Simulation summary

CaZn2S2Te (space group Imm2) / MACE-MPA-0 (machine-learned potential) / volume of the conventional unit cell: 321.7 Å³ / number of formula units Z: 2
FeRu (space group Pm-3m) / r2SCAN+rVV10 (remark: doubtful) / volume of the conventional unit cell (Z = 1): 26.06 Å³ / volume per atom: 13.03 Å³
silver iridium sulfide AgIrS2 (space group No. 166) / MS-B86bl / volume of the conventional unit cell (hexagonal axes): 235.9 Å³ / number of formula units Z: 3
Ti11CrAl6N6 (space group P31m) / r2SCAN / volume of the conventional unit cell (24 atoms): 310.8 Å³ / volume per atom: 12.95 Å³
Nb-Cu compound NbCu7 (space group No. 225) / HSE06 (remark: doubtful) / volume of the conventional unit cell: 420.8 Å³ / number of formula units Z: 4
2H-ScCuO2 / TM / volume of the conventional unit cell: 102.7 Å³ / number of formula units Z: 2
C19H16BrOP (space group No. 4) / r2SCAN+rVV10 / volume of the conventional unit cell: 815.5 Å³ / number of formula units Z: 2 / volume per atom: 10.73 Å³
Ge2N2O (space group Cmc21) / LDA / volume of the conventional unit cell (20 atoms): 265.7 Å³